r2SCAN+rVV10 with HSE06 band edges predicts that orthorhombic V2MoO8 (100) on a cubic Si (111) substrate, lattice match 3 has a valence-band edge of V2MoO8 above that of Si of -1.24 eV and a conduction-band edge of V2MoO8 above that of Si of -0.407 eV.
HSE06 + SOC gives In0.5Al0.4375Ga0.0625P/GaAs on GaAs(001) a valence-band edge of In0.5Al0.4375Ga0.0625P above that of GaAs of -0.723 eV, a computed Eg(In0.5Al0.4375Ga0.0625P) of 2.197 eV and a computed Eg(GaAs) of 1.304 eV.
DFT-r2SCAN gives Pd3V2 (I4/mmm) a B0 of 157 GPa.
r2SCAN with HSE06 band edges gives the Hf(Y) defect in YOF (P21/c) a FWHM at room temperature of the luminescence from hole capture by a centre of charge 0 of 0.77 eV.
r2SCAN+U predicts that VMgO2 (Fd-3m) has a magnetic moment of 0.00 μ_B/atom.
r2SCAN+rVV10 gives Tl2RbCsBr4 (P2/m) a density of states effective mass for electrons of 0.47 m_e, a 300 K effective density of conduction-band states NC of 8.2e+18 cm^-3, a gap to the next-higher conduction band of 0.66 eV, an effective mass (holes) of 2.0 m_e, a mh* (DOS) of 2.9 m_e and an effective density of states in the valence band at room temperature of 1.2e+20 cm^-3.
DFT-r2SCAN predicts that Rb2CdC2O6 (R-3m) has a hole effective mass in the ab plane of 1.8 m_e and an effective mass of holes in the c direction of 40 m_e.
DFT-HSE06 gives CmV(PO4)2 (C2) a largest absolute value of the integrated magnetization in a Cm atomic sphere of 6.52 Bohr magnetons and a max abs(m) in V atomic spheres of 1.51 Bohr magnetons.